Simulation summary

According to r2SCAN+rVV10, harmonic, AgInSeS (Cc, #9) has an upper-to-lower edge frequency ratio of the lowest phonon band gap (r2SCAN, 1 if no gap) of 1.18, a zero-point energy (r2SCAN) of 27.5 meV/atom and a S$_{vib}$(298 K, r2SCAN) of 164.4 J/(mol K).
At the DFT-r2SCAN level, BaAu11 (I41/amd) shows a formation energy relative to the convex hull of 15 meV/atom, a cohesive energy of 3.54 eV per atom, a N(E$_F$) of 0.29 per eV per atom, a bare Sommerfeld coefficient of 8.3 mJ/(mol K²), a mass density of 15.79 g cm⁻³ and a spin-orbit-corrected formation energy per atom of -0.231 eV per atom.
At the DFT-r2SCAN level, BaNi$_2$Si$_2$ (Cmcm, #63) shows a phonon entropy at 50 K of 17.0 J/(mol K), a phonon entropy at 100 K of 50.0 J/(mol K), a phonon entropy at 200 K of 108.0 J/(mol K), a phonon entropy at 298 K of 150.5 J/(mol K), a phonon entropy at 600 K of 232.5 J/(mol K) and a phonon entropy at 1000 K of 295.0 J/(mol K).
At the DFT-r2SCAN level, Sr$_3$Ga$_8$ (Immm, #71) shows a formation energy relative to the convex hull of 3 meV/atom, a cohesive energy of 3.10 eV per atom, a N(E$_F$) of 0.30 per eV per atom, a bare Sommerfeld coefficient of 7.8 mJ/(mol K²) and a mass density of 5.31 g cm⁻³.
At the DFT-r2SCAN level, ZrFe4Ga (F-43m) shows a formation energy relative to the convex hull of 115 meV/atom, a cohesive energy of 4.66 eV per atom, a N(E$_F$) of 0.92 per eV per atom, a bare Sommerfeld coefficient of 12.96 mJ/(mol K²) and a mass density of 7.74 g cm⁻³.
At the DFT-r2SCAN level, Zr$_2$PdAl$_6$ (P-3m1, #164) shows a formation energy relative to the convex hull of 85 meV/atom, a cohesive energy of 4.67 eV per atom, a N(E$_F$) of 0.23 per eV per atom, a bare Sommerfeld coefficient of 4.77 mJ/(mol K²) and a mass density of 4.86 g cm⁻³.
At the DFT-r2SCAN level, YMoN$_3$ (Pmc2$_1$, #26) shows a heat capacity at 50 K and constant volume of 13.5 J/(mol K), a heat capacity at 100 K and constant volume of 39.0 J/(mol K), a heat capacity at 200 K and constant volume of 73.0 J/(mol K), a heat capacity at 298 K and constant volume of 92.0 J/(mol K), a heat capacity at 600 K and constant volume of 113.5 J/(mol K) and a heat capacity at 1000 K and constant volume of 120.5 J/(mol K).
At the DFT-r2SCAN level, SrIn2Ge2 (P-3m1) shows a formation energy relative to the convex hull of 0.0 meV/atom, a cohesive energy of 3.28 eV per atom, a N(E$_F$) of 0.07 per eV per atom, a bare Sommerfeld coefficient of 0.85 mJ/(mol K²) and a mass density of 5.74 g cm⁻³.
At the DFT-r2SCAN level, Ni$_5$Ir$_4$ (I4/mmm, #139) shows a formation energy relative to the convex hull of 34 meV/atom, a cohesive energy of 5.74 eV per atom, a N(E$_F$) of 1.08 per eV per atom, a bare Sommerfeld coefficient of 22.86 mJ/(mol K²), a mass density of 15.89 g cm⁻³ and a spin-orbit-corrected formation energy per atom of 0.004 eV per atom.
According to DFT-r2SCAN, ordered Ga$_{0.5}$Al$_{0.5}$P$_{0.5}$As$_{0.5}$ (R3m, #160) has a lowest zone-centre optic mode frequency (negative when imaginary) of 77.74 1/cm, an average linear CTE at 300 K of 5.005 ppm/°C, a linear thermal expansion coefficient perpendicular to the c axis at 300 K of 5.151 ppm/°C, a linear expansion coefficient α$_{∥c}$ at 300 K of 4.713 ppm/°C, a thermodynamic Grüneisen parameter γ$_{th}$ at 300 K of 0.726 and a Cp (300 K) of 43.80 J/(mol K).
At the DFT-r2SCAN level, PdIn$_5$S$_8$ (F-43m, #216) shows a formation energy relative to the convex hull of 57 meV/atom, a cohesive energy of 3.51 eV per atom, a N(E$_F$) of 0.34 per eV per atom, a bare Sommerfeld coefficient of 11.2 mJ/(mol K²) and a mass density of 4.94 g cm⁻³.
At the PBEsol+DMFT level, TiTaGe (I4/mmm, #139) shows a Sommerfeld coefficient γ of 4.248 mJ/(mol K²).